At the r2SCAN+rVV10 level, the 119Sn Mössbauer spectrum of Pb5Sn3Br16 [Cm] shows a mean isomer shift against CaSnO3 or SnO2 of 4.25 mm/s.

According to r2SCAN shifted to the HSE06 gap, Ho2CF2 [P-3m1] (remark: 4f levels left out) has a calculated onset above band gap of 0.20 eV, an onset of direct absorption at 10 per μm of 2.28 eV, a direct absorption at 589 nm of 0.00 per μm and an efficiency of an ideal solar cell 0.5 μm thick by direct absorption of 17.8 %.

According to r2SCAN, LaAgIn2 [Cmcm] has an interband ε2 (3 eV) of 14 and an interband ε2 (5 eV) of 5.3.

At the r2SCAN level, YSc2AlS6 [R3] (at 600 K) shows a lattice thermal conductivity of 1.9 W/(m K), an isotopically pure lattice thermal conductivity of 1.9 W/(m K), a lattice thermal conductivity in 100 nm grains of 1.5 W/(m K), a lattice thermal diffusivity of 0.98 mm²/s, an isochoric heat capacity of 1.90 MJ/(m³ K) and a heat capacity weighted anharmonic linewidth percent of frequency of 5.2.

According to r2SCAN+rVV10 shifted to the HSE06 gap, C7H4IN [P21/c] has a refractive index at long wavelengths of 1.89, an electronic permittivity of 3.56, a refractive index at 589 nm of 1.95, a birefringence at long wavelengths of 0.261, a birefringence at 589 nm of 0.296 and a Abbe number of 18.

At the r2SCAN+rVV10 level, ordered HgIn0.5Al0.5Cl2 [Cm] shows an energy above hull of 59 meV/atom, a cohesive energy of 2.79 eV/atom, a density of 4.86 g/cm³ and a formation energy with spin-orbit coupling of -1.133 eV/atom.

At the r2SCAN+rVV10 with HSE06 band edges level, a bilayer with WTe2 on top of PdSe2 (remark: this method failed a lab check: barrier for holes) shows a hole barrier from the lower sheet into the upper of -1.14 eV.

According to HSE06, Li2TlSbBr6 [R-3] has a calculated band gap of 2.95 eV.

According to r2SCAN+U, V2O3F [Amm2] has a mean Bader basin volume (V) of 7.5 Å³, a mean Bader basin volume (O) of 12.2 Å³ and a mean Bader basin volume (F) of 11.7 Å³.

At the r2SCAN level, Ag on the Ta site (Ag(Ta)) in Ba4Ta2O9 [P63/m] (1 of 4 replaced) shows a substitution energy of 12.85 eV.

At the r2SCAN level, Se on the Br site (Se(Br)) (2-fold site) in cesium tribromide (CsBr3) [R-3m] (1 of 24 replaced) shows a net spin moment of the cell of 1 μB and a largest spin moment on one atom of 0.507 μB.

According to r2SCAN, La4Pt6O19 [I23] has an electrons per atom (filled shells, La 5d) of 1.0, a band centre from the Fermi level (filled shells, La 5d) of -3.46 eV, an electrons per atom (filled shells, La 4f) of 0.2, a band centre from the Fermi level (filled shells, La 4f) of -2.48 eV, an electrons per atom (filled shells, Pt 5d) of 7.5 and a band centre from the Fermi level (filled shells, Pt 5d) of -4.16 eV.

According to r2SCAN, RhPtZn3Sn2 [P63/mmc] has a plasma frequency of 5.51 eV, a rms Fermi velocity of 7.82 ×10⁵ m/s, a resistivity times mean free path of 13.0 ×10⁻¹⁶ Ω m², a lowest plasma frequency of 4.48 eV, a highest plasma frequency of 5.96 eV and a resistivity times mean free path along best axis of 11.1 ×10⁻¹⁶ Ω m².

At the WC level, ScZrCo4 [F-43m] shows a volume of 13.0 Å³ per atom.

At the HSE06+D3(BJ) level, C14H4S12 [P-1] ((010) biaxial strain, ε = +1.2%) shows an electron effective mass of 2.60 electron masses.

According to HSE06+SOC, SnSb2Te4 [R-3m] has an electron mass in the lightest direction of 0.065 m_e, an electron mass in the heaviest direction of 0.66 m_e, an electron density of states mass of 0.10 m_e, an effective density of conduction states at 300 K of 8e+17 per cm³, a hole mass of 0.088 m_e and a hole mass in the lightest direction of 0.065 m_e.

At the HSE06 level, CuPdSn2S6 [Cm] shows a largest spin moment on one atom of 0.430 μB.

At the r2SCAN+rVV10 level, Rb4AuBr7 [C2/m] shows an interband ε2 (3 eV) of 0.26 and an interband ε2 (5 eV) of 0.32.

At the r2SCAN level, MgAgIn [I4mm] shows a states at the Fermi level of 0.26 per eV per atom.

At the r2SCAN level, lanthanum disilicate (La2Si2O7) [P1] shows a mean Bader basin volume (La) of 18.0 Å³, a mean Bader basin volume (Si) of 2.9 Å³ and a mean Bader basin volume (O) of 15.1 Å³.

At the EAM (force field) level, WNi3 [Pm-3m] shows a lowest optical phonon at the zone centre (negative if imaginary) of 170.2 cm⁻¹.

At the r2SCAN+U+rVV10 level, NiCo2SnO6 [Pna21] shows a formation energy of -1.32 eV per atom.

According to r2SCAN, a (001)-cut slab of Y3AlSe2 (slab thickness of about 13 Å, indexed in the ordered cell, Y atoms nearest the surface replaced with La) (remark: doubtful) has a work function of 2.36 eV.

According to HSE06, an Al-on-Te antisite (Al(Te)) in ScAlTeO6 [P-31c] (remark: further charges may be stable) has a transition level above valence band (0/-2) of 1.72 eV, a transition level below conduction band (0/-2) of 3.57 eV, a transition level above valence band (-2/-3) of 2.14 eV and a transition level below conduction band (-2/-3) of 3.16 eV.

According to r2SCAN+rVV10 with HSE06 band edges, N on the As site (N(As)) in CaAs [P-62m] (Wyckoff site 2e at 0, 0, 0.29, growth conditions giving the lowest defect formation energy) has a formation energy with Fermi level in mid gap of 2.28 eV.

At the r2SCAN level, OsTa on top of amorphous SiO2 (remark: a learned potential made the glass) shows an effective work function of 3.99 eV, a work function of the parted electrode of 4.14 eV and a unrelaxed work of separation of 1.91 J/m².

According to HSE06, B on the C site neighboring B on the Si site (B(C)–B(Si)) in 3C-silicon carbide [F-43m] has a net spin moment (charge +1) of 1 μB, a net spin moment (charge 0) of 0 μB, a net spin moment (charge -1) of 1 μB and a net spin moment (charge -2) of 0 μB.

At the r2SCAN with HSE06's shift level, a-Ge33S37Se30 (remark: a learned potential made the glass) shows a refractive index at 1550 nm of 2.255.

At the phonons alone in PBEsol, at 300 K level, La2Pd2In [P4/mbm] shows a mean free path of electrons at 300 K of 3.8 nm.

At the r2SCAN level, Y4CSe [C2/c] shows a resistivity times mean free path along worst axis of 137 ×10⁻¹⁶ Ω m².

At the r2SCAN+U level, CoZrSbO6 [P42nm] shows a sizes of spin moments (with spin-orbit coupling, Co) of 3.07 μB.

At the HSE06 level, SrErAgSe3 [Cmcm] (remark: 4f levels left out) shows a calculated band gap of 2.16 eV.